According to r²SCAN, orthorhombic TaFeSi (Cmcm) has a ρ × λ (worst axis) of 24.1 ×10⁻¹⁶ Ω m².

At the r²SCAN level, orthorhombic Ti$_3$Ni$_4$Si$_4$ (Immm) shows a ρ × λ (worst axis) of 148 ×10⁻¹⁶ Ω m².